First-principles data

## Sn5S4Se [Immm]
LDA results
volume of the unit cell: 472.5 Å³
number of formula units Z: 2
volume per atom: 23.62 Å³

## FeAlN2O8 [C2]
SevenNet-l3i5 (machine-learned potential) results
volume of the unit cell: 262.7 Å³
number of formula units Z: 2
volume per atom: 10.95 Å³